DFT results

Task: estimate the DFT (r2SCAN) result for BaSr$_3$Sn$_2$O$_8$ in Amm2, #38.
Answer: unit-cell volume 429.0 Å³ and number of formula units Z 2

Task: estimate the mBEEF result for CaLaPdGa in F-43m.
Answer: unit-cell volume 393.6 Å³ and number of atoms in the cell 16

Task: estimate the DFT-PBEsol result for YScSb$_2$ in R$\bar{3}$m, #166.
Answer: unit cell volume (hexagonal axes, 12 atoms) 317.4 Å³ and volume per atom 26.45 Å³

Task: estimate the PET-OMat-S (machine-learned potential) result for WNbHf4N6 in #38.
Answer: cell volume V 270.4 Å³ and number of atoms in the cell 24

Task: estimate the PET-OMat-S (machine-learned potential) result for CoPtAl$_2$ in P4/mmm, #123.
Answer: unit-cell volume (4 atoms) 52.92 Å³

Q: What does r2SCAN+rVV10 give for K$_2$CeScS$_4$ in P2/m, #10?
A: The unit cell volume is 203.0 Å³ and the number of formula units Z is 1.

Q: What does DFT (r2SCAN) give for RaPd$_2$Ge in R$\bar{3}$m, #166?
A: The unit-cell volume (hexagonal axes) is 292.9 Å³ and the number of formula units Z is 3.

Task: estimate the r2SCAN+rVV10 result for CdIn4P4S in R3m.
Answer: unit cell volume (hexagonal axes, Z = 3) 762.9 Å³

Q: What does PBE+D3(BJ) give for Nb$_3$Se$_2$S$_4$ in P1, #1?
A: The cell volume is 174.5 Å³, the number of atoms in the cell is 9 and the volume per atom is 19.39 Å³.

Task: estimate the r2SCAN+rVV10 result for CrFe$_3$As$_3$ in Cc, #9.
Answer: unit-cell volume 428.4 Å³, number of atoms in the cell 28 and volume per atom 15.30 Å³

Task: estimate the DFT (r2SCAN) result for Li$_2$Ti$_2$VN$_5$ in Cmc2$_1$, #36.
Answer: volume of the unit cell 427.6 Å³ and number of atoms in the cell 40

Task: estimate the vdW-DF-cx result for ordered Ta$_{0.5}$Nb$_{0.5}$N in P4/mmm, #123.
Answer: unit-cell volume 42.69 Å³ and number of atoms in the cell 4